When InRhTiMg (space group P4mm, No. 99) is calculated with r2SCAN, the unscreened free-carrier plasma energy ħω_p is 2.18 eV, the minimum Drude plasma frequency over polarization directions is 2.05 eV, the lowest plasmon energy is 11.71 eV, the absorptance averaged over the solar spectrum in the opaque limit is 43 %, the T$_{vis}$ of a 10 nm film is 20 % and the spectral width of the hyperbolic regime is 0.00 eV.